DFT results

compound, symmetry, system, theory, remark, result
SrMgGe, Pnma, "Sb at the Ge position (Sb_Ge), 1 out of 8", HSE06, doubtful: it includes the strain energy of another functional's geometry, substitution energy -0.49 eV
brannerite-type ZnV2O6, C2/m, "N on O's site, site 4i at 0.31 0 0.43, in the growth that favours it most", r2SCAN with HSE06 band edges, further charges may be stable, E_form at the VBM (q = +3) -0.93 eV; E_form at the VBM (q = +2) 0.36 eV; E_form at the VBM (q = +1) 2.16 eV; E_form at the VBM (q = 0) 4.74 eV; E_form at the VBM (q = -1) 6.08 eV